DFT results

compound  space group  functional  unit-cell volume [Å³]  number of atoms in the cell  volume per atom [Å³]
IrRhBaSi2  I-4m2  r²SCAN  205.8  10  20.58